Calculated properties

formula & symmetry & theory & remark & formation energy per atom [eV/atom] & expt. \\
\hline
Y2H2O & P-3m1 & DFT (r2SCAN) & - & -1.73 & - \\
TlScS2 & P63/mmc & DFT-PBE & - & -1.39 & - \\
PrAu4Zn intermetallic & R3m & DFT (r2SCAN) & - & -0.55 & - \\
BaNiS2 & Cmcm & r2SCAN+rVV10 & - & -1.44 & - \\
BiSb3S6 & Cm & r2SCAN+D3(BJ) & - & -0.35 & - \\
K3Pd4Au11 intermetallic & P6/mmm & DFT (r2SCAN) & - & -0.22 & - \\
InZnPS & P-42_1m & hybrid DFT (HSE06) & - & -0.61 & - \\
LuCu2 intermetallic & P6/mmm & DFT-PBE & - & -0.25 & - \\
YI3 & P63/mcm & r2SCAN+rVV10 & - & -1.57 & YI3 (R-3): formation enthalpy -143.2 kcal/mol (298 K) \\
eitelite Na2MgC2O6 & - & HSE06+D3 & - & -2.02 & - \\
Mn3Pt2Sn2 intermetallic & I-42d & DFT (r2SCAN) & - & -0.51 & - \\
Ta2NbN3 (tantalum niobium nitride) & R32 & r2SCAN+rVV10 & doubtful: it includes the strain energy of another functional's geometry & -1.40 & - \\
Tc2RhSi2 (technetium rhodium silicide) & I4/mmm & DFT-PBEsol & - & -0.56 & - \\
BaAuGe (barium gold germanide) & P-6m2 & DFT (r2SCAN) & - & -0.72 & - \\
CsRbPdC2 (cesium rubidium palladium carbide) & P3m1 & DFT (r2SCAN) & - & -0.04 & - \\
Al5Mg3YSi3N12 & P1 & DFT (r2SCAN) & - & -1.49 & - \\
WPdSi (tungsten palladium silicide) & F-43m & DFT-PBEsol & - & 0.52 & - \\
Cu3Au-type Rh3Hf & - & BLYP & doubtful: it includes the strain energy of another functional's geometry & -0.67 & - \\
MgMn2CrN4 (magnesium manganese chromium nitride) & Pmn2_1 & DFT (r2SCAN) & - & -0.64 & - \\
antifluorite Ir2P & - & DFT (r2SCAN) & - & -0.47 & - \\
CaLa2Au3Sn3 & R3m & DFT (r2SCAN) & - & -0.87 & - \\
RbBeBr3 (rubidium beryllium bromide) & Immm & r2SCAN+rVV10 & - & -1.53 & - \\
TaMo & Pm-3m & r2SCAN+rVV10 & - & -0.20 & - \\
ordered RbI0.25Cl0.75 & Pm-3m & SCAN & doubtful: it includes the strain energy of another functional's geometry & -2.08 & - \\
Rb2TlGaTe4 (rubidium thallium gallium telluride) & I-42m & DFT (r2SCAN) & - & -0.76 & - \\
TlAlO2 (thallium aluminum oxide) & I-42d & DFT (r2SCAN) & - & -2.31 & - \\
La4Bi2S9 (lanthanum bismuth sulfide) & Pnma & r2SCAN+rVV10 & - & -1.84 & - \\
Ta2RuCu intermetallic & I4/mmm & AM05 & - & -0.05 & - \\
LiCd2P2 (lithium cadmium phosphide) & I4/mmm & r2SCAN+rVV10 & - & -0.04 & - \\
MgPd2 intermetallic & Pnma & r2SCAN+rVV10 & - & -0.57 & - \\
YZnSnH (yttrium zinc tin hydride) & P3m1 & DFT (r2SCAN) & - & -0.52 & - \\
Li2PtH4 (lithium platinum hydride) & I4/mmm & r2SCAN+rVV10 & - & -0.46 & - \\